PET-OMat-S (machine-learned potential) run on Y2CoAl (P4/mmm) finished: unit cell volume = 85.28 Å³, number of formula units Z = 1
r²SCAN run on zinc-blende manganese selenide finished: cell volume V = 199.3 Å³, number of atoms in the cell = 8, volume per atom = 24.91 Å³
r²SCAN run on GaTi4C3 (P63/mmc, No. 194) finished: volume of the conventional unit cell = 190.4 Å³, number of atoms in the cell = 16
r²SCAN run on Zn3BeSeTe3 (Amm2, No. 38) finished: unit cell volume = 408.8 Å³, number of formula units Z = 2, volume per atom = 25.55 Å³
r²SCAN run on NiEuPH (P4/nmm, No. 129) finished: unit-cell volume = 118.2 Å³, number of formula units Z = 2, volume per atom = 14.77 Å³
PBE run on LiScCu2O4 (P4/mmm) finished: unit cell volume = 84.25 Å³, number of atoms in the cell = 8
optB88-vdW run on Nb5Mn (P4/mmm) finished: conventional cell volume = 100.7 Å³, number of atoms in the cell = 6
HSE06 run on BiAg5O4 (P21/c, No. 14) finished: unit cell volume = 682.0 Å³, number of atoms in the cell = 40, volume per atom = 17.05 Å³
r²SCAN run on HfZr3N4 (Pm-3m) finished: unit cell volume = 95.52 Å³, number of formula units Z = 1
MS1 run on TaLaSr2O6 (R-3, No. 148) finished: volume of the unit cell (hexagonal axes) = 461.2 Å³, number of formula units Z = 3
r²SCAN run on LaNi2B2C (lanthanum nickel borocarbide) (I4/mmm, No. 139) finished: cell volume V = 139.6 Å³, number of formula units Z = 2, volume per atom = 11.63 Å³
r2SCAN+D3(BJ) run on GaInCdSe2Te2 (C2, No. 5) finished: volume of the conventional unit cell = 429.9 Å³, number of atoms in the cell = 14, volume per atom = 30.71 Å³
r²SCAN run on Tl3Yb (Pm-3m, No. 221) finished: conventional cell volume (Z = 1) = 107.9 Å³
r²SCAN run on AlPd6La2 (P-3m1, No. 164) finished: volume of the conventional unit cell = 171.2 Å³, number of atoms in the cell = 9
r2SCAN+rVV10 run on CoAg2Ge2Te5 (Cm, No. 8) finished: volume of the unit cell = 1030 Å³, number of formula units Z = 4
r²SCAN run on MgCdS2 (P-4m2) finished: volume of the unit cell = 95.56 Å³, number of formula units Z = 1, volume per atom = 23.89 Å³
r²SCAN run on Pm3BiO6 (Ia-3) finished: unit cell volume (80 atoms) = 1346 Å³
r2SCAN+D4 run on WCl6 (tungsten hexachloride) (R-3, No. 148) finished: conventional cell volume (hexagonal axes, 21 atoms) = 545.6 Å³
r²SCAN run on Pt2OsNi9 (C2/m, No. 12) finished: volume of the conventional unit cell (24 atoms) = 281.0 Å³, volume per atom = 11.71 Å³
PBEsol run on Al3Sc3Ge2Si (P-62m, No. 189) finished: volume of the unit cell = 154.6 Å³, number of formula units Z = 1, volume per atom = 17.18 Å³
r2SCAN+D3(BJ) run on V2PtS6 (C2/m, No. 12) finished: unit cell volume (Z = 2) = 312.5 Å³, volume per atom = 17.36 Å³
r²SCAN run on ZnLaSi2 (P21/m, No. 11) finished: volume of the unit cell (8 atoms) = 160.0 Å³, volume per atom = 20.00 Å³
PBEsol run on Ga2InN3 (P3m1) finished: cell volume V = 76.23 Å³, number of formula units Z = 1
r2SCAN+rVV10 run on SrTe2I (Cmcm, No. 63) finished: unit cell volume = 545.6 Å³, number of formula units Z = 4
r²SCAN run on cotunnite-type SrH2 (Pnma) finished: conventional cell volume (12 atoms) = 178.2 Å³, volume per atom = 14.85 Å³
r2SCAN+U run on NaVMo2O8 (P2) finished: unit cell volume = 136.4 Å³, number of atoms in the cell = 12, volume per atom = 11.37 Å³
PET-MAD-S 1.6+D3(BJ) (machine-learned potential) run on Al2In2CaSrTe8 (P422, No. 89) finished: cell volume V (14 atoms) = 470.9 Å³
SevenNet-0 (machine-learned potential) run on AlInCu2O4 (P-3m1, No. 164) finished: unit cell volume (8 atoms) = 97.25 Å³, volume per atom = 12.16 Å³
vdW-DF3-opt1 run on Sn4Ag (I4/mmm, No. 139) finished: conventional cell volume = 250.4 Å³, number of formula units Z = 2
LDA run on AuSbSe2 (P3m1, No. 156) finished: unit cell volume (Z = 1) = 111.1 Å³
MACE-MPA-0+D3(BJ) (machine-learned potential) run on S (sulfur) (C2, No. 5) (remark: doubtful: it relaxed to a cell whose proportions differ from the given one's by over 8%) finished: unit-cell volume = 162.2 Å³, number of atoms in the cell = 6, volume per atom = 27.04 Å³
r2SCAN+rVV10 run on Bi3TeSe2F3 (Cm, No. 8) finished: unit cell volume (Z = 2) = 444.2 Å³